Q: What does DFT (LDA) give for MoNbS<sub>2</sub>Se<sub>2</sub> (P3m1)?
A: The cell volume V (Z = 1) is 112.4 Å³ and the volume per atom is 18.74 Å³.

Q: What does DFT-r2SCAN give for spinel MgSc<sub>2</sub>Se<sub>4</sub> (Fd-3m)?
A: The cell volume V is 1396 Å³, the number of atoms in the cell is 56 and the volume per atom is 24.93 Å³.

Task: estimate the r2SCAN+rVV10 result for CoBaTe2O8 (C2/m, no. 12).
Answer: cell volume V (24 atoms) 375.6 Å³

Task: estimate the DFT-PBEsol result for Na<sub>2</sub>Au<sub>2</sub>Sn (R-3m).
Answer: cell volume V (hexagonal axes) 301.5 Å³ and number of atoms in the cell 15

Q: What does LAK give for NaYSe2 (R-3m)?
A: The cell volume V (hexagonal axes) is 313.5 Å³ and the number of formula units Z is 3.

Task: estimate the DFT-r2SCAN result for LaCoC (P6<sub>3</sub>/mmc).
Answer: cell volume V 125.9 Å³ and number of atoms in the cell 6

Task: estimate the DFT-r2SCAN result for Sc<sub>2</sub>O<sub>3</sub> (R-3c).
Answer: cell volume V (hexagonal axes, 30 atoms) 350.3 Å³

Task: estimate the DFT-r2SCAN result for RbNaTiO3 (C2/c).
Answer: cell volume V (24 atoms) 356.9 Å³ and volume per atom 14.87 Å³

Q: What does MACE-MPA-0 (machine-learned potential) give for IrMn (P4/mmm)?
A: The cell volume V is 27.30 Å³ and the number of formula units Z is 1.

Q: What does PET-OMAD-S (machine-learned potential) give for ordered Ga<sub>0.5</sub>Al<sub>0.5</sub>Sb<sub>0.5</sub>As<sub>0.5</sub> (I2<sub>1</sub>2<sub>1</sub>2<sub>1</sub>)?
A: The cell volume V is 410.4 Å³ and the number of atoms in the cell is 16.

Q: What does DFT-r2SCAN give for InAlZnO4 (R3m)?
A: The cell volume V (hexagonal axes, 21 atoms) is 235.5 Å³ and the volume per atom is 11.21 Å³.

Task: estimate the MS-PBEl result for LuCo (R-3m).
Answer: cell volume V (hexagonal axes, 6 atoms) 112.8 Å³

Q: What does DFT-r2SCAN give for wurtzite ZnSe?
A: The cell volume V (4 atoms) is 90.56 Å³.

Q: What does rigid-ion Morse (force field) give for rhombohedral BaTiO<sub>3</sub> (R3m) (remark: doubtful)?
A: The cell volume V (hexagonal axes) is 192.4 Å³ and the number of formula units Z is 3.

Q: What does DFT-r2SCAN give for ScFeO<sub>3</sub> (Pnma)?
A: The cell volume V is 206.9 Å³ and the number of atoms in the cell is 20.

Q: What does DFT (LDA) give for Li<sub>5</sub>CdCu<sub>4</sub> (Cmmm)?
A: The cell volume V is 260.7 Å³ and the number of formula units Z is 2.

Task: estimate the MS0 result for Ti3NbN (Pm-3m).
Answer: cell volume V (Z = 1) 72.72 Å³ and volume per atom 14.54 Å³

Q: What does PET-OMat-S+D3(BJ) (machine-learned potential) give for GaAl<sub>2</sub>P<sub>3</sub> (P3m1)?
A: The cell volume V (6 atoms) is 121.4 Å³.

Q: What does PET-MAD-S 1.6+D3(BJ) (machine-learned potential) give for 4H-GeC (P63mc)?
A: The cell volume V is 94.44 Å³ and the number of formula units Z is 4.

Q: What does DFT-PBEsol give for MgCdZn<sub>2</sub>Se<sub>4</sub> (P3m1)?
A: The cell volume V is 198.0 Å³ and the number of formula units Z is 1.

Q: What does SevenNet-l3i5 (machine-learned potential) give for Ti<sub>5</sub>NbFe<sub>6</sub> (Immm)?
A: The cell volume V is 315.6 Å³, the number of atoms in the cell is 24 and the volume per atom is 13.15 Å³.

Q: What does DFT-r2SCAN give for HfZrC (F-43m)?
A: The cell volume V is 814.1 Å³, the number of atoms in the cell is 48 and the volume per atom is 16.96 Å³.

Task: estimate the r2SCAN+rVV10 result for Bi<sub>3</sub>SbS<sub>6</sub> (R-3m).
Answer: cell volume V (hexagonal axes, Z = 6) 1545 Å³ and volume per atom 25.75 Å³

Task: estimate the DFT-PBEsol result for PdCu<sub>2</sub>Al<sub>3</sub> (P4/mmm).
Answer: cell volume V (Z = 1) 79.76 Å³